Simulation summary

At the PBEsol+DMFT level, hexagonal MgTi4InN2 (P-6m2, No. 187) shows an electronic heat capacity coefficient γ of 14.296 mJ/(mol K²).

At the a learned potential, quasi-harmonic to first order, at constant pressure, without any electrons' part, on a structure that the potential relaxed and DFT didn't level, Ti3Co2Zn (Fd-3m) shows a heat capacity at constant pressure at 300 K by a learned potential of 140.4 J/(mol K).

At the r2SCAN level, orthorhombic Sc2CoSn2 (Ibam, No. 72) shows an energy above hull of 90 meV/atom, a cohesive energy of 4.33 eV/atom, a states at Fermi level of 0.48 per eV per atom, an unenhanced Sommerfeld coefficient of 5.60 mJ/(mol K²), a density of 6.05 g/cm³ and a formation energy with spin-orbit coupling of -0.474 eV/atom.

At the PBEsol+DMFT level, monoclinic WPdAu3 (Cm, No. 8) shows an electronic heat capacity coefficient γ of 13.555 mJ/(mol K²).